Computed values

(001)-oriented scheelite-type barium tungsten oxide surface [I4$_1$/a, #88]
functional: r2SCAN meta-GGA
surface energy σ: 0.4 J m-2

(110)-oriented Cr$_4$Zr$_4$Si$_7$ surface [I4/mmm, #139], terminated by 0.5 Si (out of 3 Si) over a half-occupied layer of Cr, 2.5 Si (out of 3 Si) and 2 Si
functional: r2SCAN meta-GGA
surface energy σ: 1.9 J m-2

SrBiGaTiO6 [Pm], (11-1) surface
functional: r2SCAN meta-GGA
surface energy σ: 1.0 J m-2

(0001)-oriented BeLiP surface [R3m, #160]
functional: r2SCAN meta-GGA
surface energy σ: 0.6 J m-2

Er2ZnGe4 [Amm2], (102) surface
functional: r²SCAN+rVV10
surface energy σ: 1.0 J m-2

InCl [Cmcm], (101) surface
functional: r2SCAN meta-GGA
surface energy σ: 0.1 J m-2

ilmenite-type MgSnO3 [R-3], (0001) surface, ending in Mg over 3 O
functional: r2SCAN meta-GGA
surface energy σ: 1.1 J m-2

(10$\bar{1}$)-oriented TaHf$_5$C$_6$ surface [C2/m, #12]
functional: r2SCAN meta-GGA
surface energy σ: 1.8 J m-2

(100)-oriented Na$_3$BP$_2$ surface [P2$_1$/c, #14]
functional: r2SCAN meta-GGA
remark: perhaps lowered by a distortion
surface energy σ: 0.4 J m-2

(113)-oriented CoW$_2$NbB$_3$ surface [Cmcm, #63]
functional: r2SCAN meta-GGA
surface energy σ: 3.3 J m-2

(105)-oriented GaCoTc surface [I4mm, #107]
functional: r2SCAN meta-GGA
surface energy σ: 2.0 J m-2

(001)-oriented U$_2$Ca$_3$Na$_6$O$_{12}$ surface [C2, #5]
functional: r2SCAN meta-GGA
remark: may be polar
surface energy σ: 0.9 J m-2

(001)-oriented Al$_5$Fe surface [Pmma, #51], 6.9 Å film
functional: r2SCAN meta-GGA
surface energy σ: 1.3 J m-2

(102)-oriented AlZn$_2$CuSe$_4$ surface [I$\bar{4}$, #82]
functional: r²SCAN+rVV10
surface energy σ: 0.6 J m-2

(130)-oriented Zr$_3$Li$_3$Se$_4$S$_2$ surface [Fddd, #70]
functional: r2SCAN meta-GGA
surface energy σ: 0.5 J m-2

Zn2Te3O8 [C2/c], (001) surface, ending in O over Te
functional: r2SCAN meta-GGA
surface energy σ: 0.4 J m-2